Na2BaCoV2O8 (space group P-3)
functional: r2SCAN+U
net moment per formula unit: 3.00 μB

GeNb2O7 (space group C2/c)
functional: PBEsol
net moment per formula unit: 0.00 μB

shandite Co3Sn2S2
functional: r2SCANh
net moment per formula unit: 3.00 μB

O3-type sodium titanium disulfide
functional: PBE
remark: other calculations of this phase find no net moment
net moment per formula unit: 0.76 μB

Li5Ni3O8 (space group R-3m)
functional: r2SCANh
net moment per formula unit: 1.00 μB

perovskite strontium plutonate
functional: r2SCAN
net moment per formula unit: 4.0 μB

Li3Ag (space group Fm-3m)
functional: r2SCAN+rVV10
net moment per formula unit: 0.00 μB

LaFe2P4 (space group I4/mmm)
functional: r2SCAN
net moment per formula unit: 0.00 μB

MnCo3 (space group Pm-3m)
functional: HSE06
net moment per formula unit: 9.43 μB

NiAs-type VP (space group P63/mmc)
functional: r2SCAN
net moment per formula unit: 0.00 μB

V6O7F5 (space group C2)
functional: r2SCAN+U
net moment per formula unit: 11.00 μB

CaFeIrGe2 (space group I-4m2)
functional: LDA
net moment per formula unit: 0.36 μB

MnCo3B2 (space group Fmm2)
functional: HSE06
net moment per formula unit: 7.53 μB

Sr2La2CuMnO8 (space group C2/m)
functional: r2SCAN+U
net moment per formula unit: 0.00 μB

Sc5CoGa4 (space group P4/mmm)
functional: vdW-DF2
net moment per formula unit: 0.61 μB

Ag2MgGeO4 (space group Pc)
functional: r2SCAN
net moment per formula unit: 0.00 μB

YIr3B2 (space group P6/mmm)
functional: LDA
net moment per formula unit: 0.00 μB

Y4Au3Ge (space group Amm2)
functional: r2SCAN
net moment per formula unit: 0.00 μB

AgAlTi2O6 (space group P-3m1)
functional: r2SCAN
net moment per formula unit: 0.00 μB

ZrCrP (space group Pnma)
functional: r2SCAN+rVV10
net moment per formula unit: 0.00 μB

Sc2Mo3O12 (space group Pbcn)
functional: r2SCAN
net moment per formula unit: 0.00 μB

Mg2VN3 (space group Cc)
functional: r2SCAN
net moment per formula unit: 0.00 μB

MgV2O3 (space group Immm)
functional: HSE06
net moment per formula unit: 0.00 μB

TaVSe4 (space group C2/m)
functional: r2SCAN+rVV10
net moment per formula unit: 0.00 μB

TiCu5 (space group P-62m)
functional: r2SCAN
net moment per formula unit: 0.00 μB

Fe3PtNi4 (space group C2/m)
functional: TM
remark: another spin order may be lower
net moment per formula unit: 11.40 μB

rhombohedral tetraaluminium tricarbide
functional: HSE06
net moment per formula unit: 0.00 μB

CaMnO2 (space group Pmmn)
functional: PBEsol
net moment per formula unit: 0.00 μB

CdCl2-type cobaltous chloride (space group R-3m)
functional: revTPSS
remark: it relaxed far from the starting structure
net moment per formula unit: 3.0 μB

BiSe2 (space group C2/m)
functional: r2SCAN
net moment per formula unit: 0.00 μB

Sc4RhCo2Cd (space group R-3m)
functional: r2SCAN
remark: another spin order may be lower
net moment per formula unit: 1.38 μB

Ta2Cr2AlC3 (space group P63/mmc)
functional: PBEsol+SOC
remark: another spin order may be lower
net moment per formula unit: 1.32 μB